Simulation summary

According to r²SCAN+rVV10, Tl₂PdICl₃ (Amm2, no. 38) has a mean Bader basin volume (Tl) of 30.5 Å³, a mean Bader basin volume (Pd) of 22.1 Å³, a mean Bader basin volume (I) of 43.3 Å³ and a mean Bader basin volume (Cl) of 28.6 Å³.

At the r2SCAN meta-GGA level, Pd₆Ag₅Al (Cmmm, no. 65) shows a mean Bader basin volume (Pd) of 17.3 Å³, a mean Bader basin volume (Ag) of 15.7 Å³ and a mean Bader basin volume (Al) of 6.8 Å³.

According to r2SCAN meta-GGA, KSrYWO₆ (F4̄3m, no. 216) has a mean Bader basin volume (K) of 17.0 Å³, a mean Bader basin volume (Sr) of 17.9 Å³, a mean Bader basin volume (Y) of 11.8 Å³, a mean Bader basin volume (W) of 8.4 Å³ and a mean Bader basin volume (O) of 14.4 Å³.

According to r²SCAN+rVV10, ZnIn₅Se₈ (F4̄3m, no. 216) has a mean Bader basin volume (Zn) of 16.3 Å³, a mean Bader basin volume (In) of 18.2 Å³ and a mean Bader basin volume (Se) of 31.8 Å³.

At the r²SCAN+rVV10 level, K₂TlTe₂ (Ibam, no. 72) shows a mean Bader basin volume (K) of 24.2 Å³, a mean Bader basin volume (Tl) of 29.0 Å³ and a mean Bader basin volume (Te) of 60.9 Å³.

At the r2SCAN meta-GGA level, Sc2O3 (R-3c) shows a mean Bader basin volume (Sc) of 8.5 Å³ and a mean Bader basin volume (O) of 13.8 Å³.

According to r2SCAN meta-GGA, chromium monosilicide (P2₁3, no. 198) has a mean Bader basin volume (Cr) of 10.5 Å³ and a mean Bader basin volume (Si) of 14.1 Å³.

According to r2SCAN meta-GGA, Pd₃Cu₂In (Cmmm, no. 65) has a mean Bader basin volume (Pd) of 16.5 Å³, a mean Bader basin volume (Cu) of 11.5 Å³ and a mean Bader basin volume (In) of 14.8 Å³.

At the r2SCAN meta-GGA level, EuGe(PO₄)₂ (C2/m, no. 12) shows a mean Bader basin volume (Eu) of 19.2 Å³, a mean Bader basin volume (Ge) of 5.7 Å³, a mean Bader basin volume (P) of 2.8 Å³ and a mean Bader basin volume (O) of 14.4 Å³.

According to r2SCAN meta-GGA, YScZn (P63/mmc) has a mean Bader basin volume (Y) of 18.4 Å³, a mean Bader basin volume (Sc) of 16.1 Å³ and a mean Bader basin volume (Zn) of 34.2 Å³.

At the r²SCAN+U level, CaCo₂(PO₄)₂ (P1̄, no. 2) shows a mean Bader basin volume (Ca) of 12.1 Å³, a mean Bader basin volume (Co) of 11.3 Å³, a mean Bader basin volume (P) of 2.8 Å³ and a mean Bader basin volume (O) of 15.6 Å³.

At the r²SCAN+rVV10 level, CsInGa₂Cl₈ (P3̄, no. 147) shows a mean Bader basin volume (Cs) of 38.2 Å³, a mean Bader basin volume (In) of 32.6 Å³, a mean Bader basin volume (Ga) of 10.9 Å³ and a mean Bader basin volume (Cl) of 33.1 Å³.

At the r2SCAN meta-GGA level, Mg₂AgGa (P4/mmm, no. 123) shows a mean Bader basin volume (Mg) of 6.4 Å³, a mean Bader basin volume (Ag) of 30.3 Å³ and a mean Bader basin volume (Ga) of 30.1 Å³.

According to r²SCAN+rVV10, La₄N₂TeSe₂ (C2/m, no. 12) has a mean Bader basin volume (La) of 23.4 Å³, a mean Bader basin volume (N) of 16.4 Å³, a mean Bader basin volume (Te) of 45.1 Å³ and a mean Bader basin volume (Se) of 40.7 Å³.

At the r2SCAN meta-GGA level, SrGa₆ (P4/mmm, no. 123) shows a mean Bader basin volume (Sr) of 18.9 Å³ and a mean Bader basin volume (Ga) of 21.2 Å³.

At the r²SCAN+rVV10 level, NaIn3Cl4 (Pmn21) shows a mean Bader basin volume (Na) of 10.5 Å³, a mean Bader basin volume (In) of 31.1 Å³ and a mean Bader basin volume (Cl) of 34.5 Å³.